| compound | symmetry | case | functional | remark | result | lab value |
|---|---|---|---|---|---|---|
| cubic TiV3N4 (titanium vanadium nitride) | Pm-3m | - | r2SCAN meta-GGA | - | magnitude of the V quadrupole coupling constant 1.71 MHz; highest V NQR frequency 0.330 MHz | - |
| triclinic Ca5V3O12F | P-1 | - | r2SCAN meta-GGA | - | energy offset between the first and second valence bands 0.00 eV | - |
| tetragonal La2Ni4AgP3 (lanthanum nickel silver phosphide) | P-4m2 | - | r2SCAN meta-GGA | - | per-atom electron population of the occupied Ag(4d) states 9.7; occupied Ag 4d band center relative to the Fermi level -5.63 eV; per-atom electron population of the occupied P(3p) states 3.8; occupied P 3p band center relative to the Fermi level -4.12 eV | - |
| tetragonal AgCuZnGeTe4 | I-4 | - | r2SCAN+rVV10 | - | volume 28 A^3/atom | - |
| tetragonal Ca2MgPt4Zn3 intermetallic | P-4m2 | - | r2SCAN meta-GGA | - | orbital-resolved DOS at EF for Ca 3d (eV⁻¹ per Ca atom) 0.26; orbital-resolved DOS at EF for Pt 5d (eV⁻¹ per Pt atom) 0.16; orbital-resolved DOS at EF for Zn 3d (eV⁻¹ per Zn atom) 0.009 | - |
| tetragonal W4Mo3Cr intermetallic | P4/mmm | - | r2SCAN meta-GGA | - | bare conduction-electron plasma energy Ep 6.08 eV; lowest of the three principal unscreened plasma energies 5.66 eV; position of the lowest plasmon resonance 15.74 eV; opaque-surface solar absorptance α_sol 36 %; T_vis of a 10 nm film 17 %; bandwidth of hyperbolic dispersion 0.00 eV | - |
| R32 Ni3S2(10-11) grown on Fdd2 Sr3P4(110) | - | - | r2SCAN+rVV10 | this method failed a lab check: work of separation | work of separation (WoS) 1.10 J/m^2 | - |
| diamond (C) | - | complex of an interstitial H atom and Ge at a substitutional site | HSE06 hybrid DFT | - | binding energy for (Ge_C–H_i)^+ formed from Ge_C^0 + H_i^+ (energy released on pairing) 0.27 eV; binding energy for (Ge_C–H_i)^- formed from Ge_C^0 + H_i^- (energy released on pairing) -0.32 eV | - |
| cubic Ga3AlSb4 (gallium aluminum antimonide) | P-43m | - | r2SCAN and r2SCAN+rVV10 | - | high-frequency dielectric constant 13.6; ε0 − ε∞ 1.18; n 3.69; refractive index anisotropy (Δn) 0.000; normal-incidence reflectivity from ε∞ 0.329; αe 44.2 Å³ per formula unit | - |
| Ni2RhCu | P4/mmm | - | r2SCAN meta-GGA | - | real dielectric function ε1(633 nm) -19; imaginary part of the dielectric function at 633 nm 23 | - |
| FeCl3 homobilayer | - | - | r2SCAN+rVV10 | this method failed a lab check: normal stiffness | perpendicular interlayer spring constant per unit area (k⊥) 46.7 GPa/nm | - |
| monoclinic Tl3Pm2TmSe6 (thallium promethium thulium selenide) | C2/m | - | r2SCAN+rVV10 shifted to the HSE06 gap | 4f levels left out | calculated blueshift of the absorption onset from the bandgap 1.05 eV; photon energy at which the direct absorption coefficient reaches 10 μm⁻¹ 3.40 eV; direct absorption coefficient at 589 nm 0.00 per μm; theoretical maximum power conversion efficiency of a 0.5 μm thick solar cell from direct absorption 5.1 % | - |
| cubic CaCu3Ru4O12 (calcium copper ruthenium oxide) | Im-3 | - | r2SCAN meta-GGA | - | plasma energy ħω_p 2.20 eV; Fermi velocity vF (rms) 2.44 ×10⁵ m/s; ρ·λ 26.9 ×10⁻¹⁶ Ω m²; spin polarisation of the current -100 % | - |
| monoclinic Al2Te3 (aluminum telluride) | Cc | - | G₀W₀@r2SCAN | - | calculated G₀W₀ gap 2.57 eV | Al2Te3 (phase not stated): band gap = 2.5 eV |
| tetragonal MgGa2SnN4 (magnesium gallium tin nitride) | I-42m | - | the RPA on formation and cohesion (on r2SCAN's orbitals) | - | cohesive energy in the random-phase approximation 4.17 eV per atom | - |
| tetragonal ordered Mg0.75Cd0.25Te(114) slab | P-4m2 | outermost layer Mg3CdTe4, subsurface Mg3CdTe4 | r2SCAN+rVV10 | - | change in distance of the outermost Te atoms from the slab midplane on relaxation 0.20 Å; change in distance of the outermost Mg atoms from the slab midplane on relaxation -0.52 Å; change in distance of the outermost Cd atoms from the slab midplane on relaxation -0.58 Å | - |
| YSc2Cu4Ge2Si2 | Immm | - | r2SCAN meta-GGA | - | formation energy per atom -0.7 eV per atom | - |
| K3NaCd2Bi2O | Immm | (013) surface | r2SCAN meta-GGA | - | E_surf 0.3 J/m^2 | - |
| tetragonal HfZnGe2 (hafnium zinc germanide) | P4/nmm | - | r2SCAN meta-GGA | - | orbital-resolved DOS at EF for Hf 5d (eV⁻¹ per Hf atom) 0.22; orbital-resolved DOS at EF for Zn 3d (eV⁻¹ per Zn atom) 0.005; orbital-resolved DOS at EF for Ge 4s (eV⁻¹ per Ge atom) 0.022; orbital-resolved DOS at EF for Ge 4p (eV⁻¹ per Ge atom) 0.14 | - |
| rhombohedral Bi | R-3m | -1.5% uniaxial strain parallel to [1-100] | BEEF-vdW | - | lowest q = 0 optical phonon frequency ν_opt (minus sign if imaginary) 82.44 cm-1 | - |
| Mo4GaTe4Se4 | F-43m | - | DFT-LDA | doubtful: the smearing may have much effect on the result | maximum site-projected spin moment 0.000 μ_B | - |
| tetragonal Na4SbI | I41/amd | - | r2SCAN+rVV10 | - | sodium electric field gradient (Vzz) -1.46 ×10²¹ V/m²; η of the EFG at Na 0.38; magnitude of the Na quadrupole coupling constant 3.68 MHz; highest Na NQR frequency 1.88 MHz; antimony electric field gradient (Vzz) -2.79 ×10²¹ V/m²; η of the EFG at Sb 0.00 | - |
| hexagonal HfZr2 intermetallic | P6/mmm | - | r2SCAN meta-GGA | - | volume 23 A^3/atom | - |
| Ba3MgPt2O9 | P-3m1 | - | r2SCAN meta-GGA | - | NN Pt–O separation 1.95 Å; NN Mg–O separation 2.09 Å; NN Ba–O separation 2.86 Å | - |
| a-SiO2/largely crystalline HfO2 with a dipole layer of mixed oxide, 75% Rb plus 25% Ti | - | - | r2SCAN with HSE06's opening | a learned potential made the glass | calculated electronic band gap of the slab model 4.163 eV | - |
| hexagonal NbIrCo intermetallic | P63/mmc | - | r2SCAN meta-GGA | - | electronic density of states near the Fermi level (within about 0.2 eV) 0.746 states/eV per atom | - |
| La2Pd9Bi | P4/mmm | - | r2SCAN meta-GGA | - | per-atom electron population of the occupied Bi(6s) states 1.7; occupied Bi 6s band center relative to the Fermi level -11.42 eV; per-atom electron population of the occupied Bi(6p) states 2.9; occupied Bi 6p band center relative to the Fermi level -4.65 eV | - |
| tetragonal Cu2InF8 (copper indium fluoride) | I422 | - | r2SCAN meta-GGA | - | bandwidth of hyperbolic dispersion 0.33 eV; average interband contribution to Im(ε) in the 800–2500 nm range 0.25 | - |
| Li3As | P63/mmc | holes | HSE06+SOC | - | (S²σ/τ)_max at room temperature 6.8 ×10¹⁰ W/(m K² s); (S²σ/τ)_max at T = 600 K 23 ×10¹⁰ W/(m K² s); (S²σ/τ)_max at T = 900 K 44 ×10¹⁰ W/(m K² s) | - |
| Ag2InBS4 | I-4 | - | GGA-PBEsol | doubtful | mean high-frequency relative permittivity 8.212; zero-frequency electronic refractive index (directional average) 2.866 | - |
| Sr3Ga2O6 | R-3 | - | HSE06 hybrid DFT | - | calculated electronic band gap 4.4 eV | - |
| monoclinic MgRuO4 (magnesium ruthenium oxide) | P2/c | - | HSE06 hybrid DFT | - | calculated direct band gap 1.47 eV | - |